Simulation summary

| compound | symmetry | functional | remark | result |
|---|---|---|---|---|
| monoclinic AcLaTl₂Se₄ | P2/m | DFT-r2SCAN | - | conventional cell volume 268.0 Å³; number of formula units Z 1 |
| WSi2 | P6/mmm | DFT-PBE | - | conventional cell volume (Z = 1) 42.27 Å³; volume per atom 14.09 Å³ |
| monoclinic Sc₄Pt₂CuCd | C2/m | DFT-r2SCAN | - | conventional cell volume (16 atoms) 293.1 Å³; volume per atom 18.32 Å³ |
| orthorhombic K₂MgFeF₆ | Immm | r2SCAN+U | - | conventional cell volume (Z = 2) 265.6 Å³; volume per atom 13.28 Å³ |
| tetragonal RbKCdO₂ | I4mm | SevenNet-l3i5+D3(BJ) (machine-learned potential) | - | conventional cell volume (10 atoms) 231.4 Å³ |
| hexagonal LiZr₃C₂ | P6₃/mmc | SOGGA | - | conventional cell volume (Z = 2) 200.5 Å³; volume per atom 16.71 Å³ |
| orthorhombic MnMo₅ | Cmmm | r2SCAN+rVV10 | not the ground state | conventional cell volume (12 atoms) 182.1 Å³; volume per atom 15.18 Å³ |
| CaPtSi | Pnma | r2SCAN+rVV10 | - | conventional cell volume (Z = 4) 221.2 Å³ |